- Hf<sub>2</sub>Zr<sub>2</sub>S<sub>7</sub>Se [#8], 2D form, 2L: HSE12 (remark: doubtful: the k-mesh, or the interpolation on it, may be too coarse) surface ionization potential 7.0 eV
- Y<sub>3</sub>ScO<sub>6</sub>(21-34) slab [#148], YO-terminated, with YO and O beneath, from the bulk band edges: r2SCAN meta-GGA surface ionization potential 5.5 eV
- HfTa<sub>2</sub>TeO<sub>10</sub>(0 0 1) slab [#119]: r2SCAN meta-GGA surface ionization potential 6.6 eV
- purpurite (manganese(III) phosphate), (1 0 1) surface plane, terminated by 2 O, with O beneath, from the bulk band edges: r²SCAN+U surface ionization potential 8.1 eV
- thulium borate(0 1 0) slab [#15]: r2SCAN meta-GGA (remark: 4f levels left out) surface ionization potential 6.5 eV
- In<sub>2</sub>SbP(0 0 1) slab [#122], terminated by a half layer of In, with SbP beneath, from the bulk band edges: r²SCAN+rVV10 surface ionization potential 4.7 eV
- SrPdO<sub>3</sub>(1 1 0) slab [#20], Sr-terminated, with O beneath, from the bulk band edges: r2SCAN meta-GGA surface ionization potential 5.0 eV
- Nd<sub>2</sub>CoMnO<sub>6</sub>(0 1 0) slab [#14], O-terminated, with O and Nd beneath, from the bulk band edges: r²SCAN+U (remark: 4f levels left out) surface ionization potential 6.0 eV
- RbY<sub>3</sub>F<sub>10</sub>(1 1 1) slab [#225], terminated by 3 F, with 3 F and RbY<sub>3</sub> beneath, from the bulk band edges: r2SCAN meta-GGA surface ionization potential 8.8 eV
- NaSr<sub>3</sub>NbO<sub>6</sub>(01-12) slab [#167], terminated by a half layer of NaSr, with O beneath, from the bulk band edges: r2SCAN meta-GGA surface ionization potential 3.2 eV
- MgZnO<sub>2</sub>(1 0 0) slab [#129], 9.0 Å thin film: PBEsol+U surface ionization potential 5.1 eV
- CdMnGeO<sub>4</sub>(1 0 0) slab [#62]: r²SCAN+U+rVV10 surface ionization potential 4.5 eV
- AgMg<sub>2</sub>GaSe<sub>4</sub>(1 1 0) slab [#121], AgGaSe<sub>2</sub>-terminated, with Se beneath, from the bulk band edges: HSE06 hybrid DFT surface ionization potential 6.6 eV
- wolframite-type manganese molybdate(1 1 0) slab, terminated by 2 O, with MnMo beneath, from the bulk band edges: r²SCAN+U surface ionization potential 6.9 eV
- KGdPdO<sub>3</sub>(1 0 0) slab [#12], O-terminated, with GdO beneath, from the bulk band edges: r2SCAN meta-GGA surface ionization potential 3.5 eV
- C<sub>7</sub>H<sub>7</sub>KO<sub>6</sub>S(0 1 0) slab [#2], H-terminated, with O beneath, from the bulk band edges: r²SCAN+rVV10 surface ionization potential 6.7 eV
- BaCuTaS4 [P21/m], (11-2) surface, ending in CuS over BaS, from the bulk band edges: HSE06 hybrid DFT surface ionization potential 5.6 eV
- SrCaYRuO6 [Pc], (011) surface, ending in half a plane of Y over CaO, from the bulk band edges: r2SCAN meta-GGA surface ionization potential 3.4 eV
- NiVO<sub>3</sub>(0 1 0) slab [#2], O-terminated, with Ni beneath, from the bulk band edges: r²SCAN+U surface ionization potential 5.4 eV
- GdTa3O9 [C2/m], (001) surface, ending in Gd over 2 O, from the bulk band edges: r2SCAN meta-GGA surface ionization potential 6.0 eV
- MgTeO4 [P2/c], (11-1) surface, ending in O over O and O, from the bulk band edges: r2SCAN meta-GGA surface ionization potential 8.0 eV
- orthorhombic-I zirconia(0 0 1) slab, O-terminated, with O and Zr beneath, from the bulk band edges: r2SCAN meta-GGA surface ionization potential 8.1 eV
- FeWCl<sub>6</sub>(0 1 1) slab [#51]: r²SCAN+U+rVV10 surface ionization potential 7.0 eV
- Mn<sub>2</sub>Al<sub>2</sub>O<sub>7</sub>(1 0 -1) slab [#10]: r2SCAN meta-GGA surface ionization potential 6.7 eV
- ZnBeSe<sub>2</sub>(1 0 0) slab [#115], BeSe-terminated, with ZnSe beneath, from the bulk band edges: HSE06 hybrid DFT surface ionization potential 6.4 eV
- Al2PAs [Pmn21], (100) surface, 3.9 Å film: DFT-LDA surface ionization potential 6.0 eV
- magnesium indium selenide(0001) slab [#166]: r²SCAN+rVV10 surface ionization potential 5.6 eV
- lanthanum yttrium oxide(0 1 1) slab [#73], LaO-terminated, with O beneath, from the bulk band edges: HSE06 hybrid DFT surface ionization potential 5.3 eV
- MgHg3S4 [I-42m], (001) surface: r2SCAN meta-GGA surface ionization potential 6.0 eV
- SrPdTeO<sub>6</sub>(11-22) slab [#149], O-terminated, with 2 O beneath, from the bulk band edges: HSE06 hybrid DFT surface ionization potential 7.8 eV
- BaRuPtO<sub>6</sub>(11-20) slab [#149], 7.9 Å thin film: r²SCAN+rVV10 surface ionization potential 5.7 eV
- K<sub>2</sub>AgBi(1 1 0) slab [#63], K-terminated, with Bi beneath, from the bulk band edges: HSE06 hybrid DFT surface ionization potential 2.8 eV